DFT (r2SCAN) run on SrPd4Au2 (I4/mmm, No. 139) finished: unscreened plasma energy of free electrons = 3.80 eV, least unscreened plasma energy over polarisations = 3.33 eV, lowest plasmon = 23.90 eV, plasmonic quality −ε1/ε2 at 633 nm = 0.16, sunlight absorbed by an opaque piece = 43 %, daylight through a 10 nm film = 31 %
DFT (r2SCAN) run on IrPd2Pt (P4mm, No. 99) finished: unscreened plasma energy of free electrons = 6.02 eV, least unscreened plasma energy over polarisations = 5.57 eV, plasmonic quality −ε1/ε2 at 633 nm = 1.0, sunlight absorbed by an opaque piece = 20 %, daylight through a 10 nm film = 15 %, width of hyperbolic range = 0.00 eV
DFT (r2SCAN) run on WB2 (R-3m, No. 166) finished: unscreened plasma energy of free electrons = 6.80 eV, least unscreened plasma energy over polarisations = 6.14 eV, plasmonic quality −ε1/ε2 at 633 nm = 0.19, sunlight absorbed by an opaque piece = 39 %, daylight through a 10 nm film = 33 %, width of hyperbolic range = 0.00 eV
DFT (r2SCAN) run on ScMgAgIn (F-43m, No. 216) finished: unscreened plasma energy of free electrons = 5.05 eV, lowest plasmon = 11.68 eV, plasmonic quality −ε1/ε2 at 633 nm = 0.13, sunlight absorbed by an opaque piece = 43 %, daylight through a 10 nm film = 38 %, mean interband ε2 from 800 to 2500 nm = 25